Computed values

Task: estimate the DFT (r2SCAN) result for Ca3Ga2Ge4O14 (space group C2).
Answer: electrons per atom (filled shells, Ge 4p) 1.0, band centre from the valence band top (filled shells, Ge 4p) -3.93 eV, electrons per atom (filled shells, O 2p) 5.1 and band centre from the valence band top (filled shells, O 2p) -2.16 eV

Q: What does TASK give for MgMnCu4Si2S8 (space group Pm)?
A: The hole mass (harmonic mean over directions) is 1.022 m_e and the largest spin moment on one atom is 4.430 μB.

Task: estimate the DFT (r2SCAN) result for tetragonal intermetallic Ti₃VFe₄ (space group No. 123) (remark: doubtful).
Answer: lattice constant a 2.981 Å and lattice constant c 11.98 Å

Q: What does DFT (r2SCAN) give for KGa6 (space group Pm-3m)?
A: The volume is 30.7 Å³/atom.

Q: What does PBEsol+DMFT give for monoclinic ordered Mo₀.₅W₀.₅Pt₂ (space group No. 12)?
A: The largest lasting moment of a d shell in the paramagnet is 0.132 μB, the largest instantaneous moment of a d shell is 1.776 μB and the mass enhancement of the quasiparticles is 1.042.

Q: What does DFT (r2SCAN) give for ZrNi₂Ga deposited on CdSe(000-1)?
A: The interface energy is -0.36 J/m².

Task: estimate the r²SCAN+rVV10 result for monoclinic lithium silver thorium telluride Li₃AgTh₂Te₆ (space group No. 12).
Answer: calculated least direct gap with spin-orbit coupling 1.17 eV

Q: What does DFT (r2SCAN) give for W2SiP (space group P4mm)?
A: The mean Bader charge (W) is 0.35 e, the mean Bader charge (Si) is 0.11 e and the mean Bader charge (P) is -0.82 e.

Task: estimate the r²SCAN+rVV10 result for triclinic C₁₃H₁₈ClNO (space group No. 2).
Answer: mean electron mass 5.20 m_e

Q: What does r²SCAN+rVV10 give for the Mo(110)/Ti-ended PbTiO₃(100) interface?
A: The spacing is 1.71 Å.

Q: What does a learned potential give for amorphous Ge38Sb21Se41?
A: The density is 5.004 g/cm³, the number density is 35.229 atoms/nm³ and the mean coordination is 3.110.

Q: What does hybrid DFT (HSE06) give for triclinic strontium gold fluoride SrAuF₆ (space group No. 2)?
A: The calculated band gap is 2.58 eV.